At the DFT-r2SCAN level, MnRuZn2 [No. 139] shows a net magnetization of 1.14 Bohr magnetons per atom.